Calculated properties

We ran PET-MAD-S 1.6 (machine-learned potential) on perovskite CaH3Rb and found that its lowest zone-centre optic mode frequency (negative when imaginary) is 112.0 1/cm. When Co2PdPtSi2 (space group P4mm) (+1.5% [110] uniaxial strain) is calculated with DFT-PBEsol, the lowest zone-centre optic mode frequency (negative when imaginary) is 94.20 1/cm. When B2N2NiY2Zn (space group P-4m2) is calculated with DFT-PBEsol, the lowest zone-centre optic mode frequency (negative when imaginary) is 141.4 1/cm, the ρab (phonon-limited, 300 K) is 16.41 μΩ-cm, the phonon-induced electrical resistivity in the c direction at 300 K is 31.95 μΩ-cm, the electron-phonon coupling parameter is 0.430 and the average distance an electron travels between collisions at 300 K is 6.590 nm. We ran DFT-HSE06 on PtSnY (space group F-43m) and found that its lowest zone-centre optic mode frequency (negative when imaginary) is 100.4 1/cm. We ran DFT-r2SCAN on EuIr2Ti2 (space group I4/mmm) and found that its lowest zone-centre optic mode frequency (negative when imaginary) is 89.09 1/cm. We ran MACE-MPA-0 (machine-learned potential) on Ru3Al2Sn (space group P-3m1) and found that its lowest zone-centre optic mode frequency (negative when imaginary) is 128.3 1/cm. When Cu3NiTi4 (space group P4mm) is calculated with DFT-PBEsol, the lowest zone-centre optic mode frequency (negative when imaginary) is 53.25 1/cm. When VWIrAu (space group Pmmm) is calculated with HSE12, the lowest zone-centre optic mode frequency (negative when imaginary) is 70.82 1/cm. We ran DFT-r2SCAN on CaCuP (space group P63/mmc) and found that its lowest zone-centre optic mode frequency (negative when imaginary) is 102.0 1/cm. We ran MACE-MPA-0 (machine-learned potential) on Ca4FeN2NiPt2 (space group I4/mmm) ((001) biaxial strain, ε∥ = +1.6%, ε⊥ = 0) and found that its lowest zone-centre optic mode frequency (negative when imaginary) is 29.18 1/cm. When AlNbW10 (space group P-1) is calculated with DFT-r2SCAN, the lowest zone-centre optic mode frequency (negative when imaginary) is 131.2 1/cm. We ran DFT-r2SCAN on Al2NP (space group P3m1) (-1% biaxial strain in the (0001) plane) and found that its lowest zone-centre optic mode frequency (negative when imaginary) is 86.88 1/cm.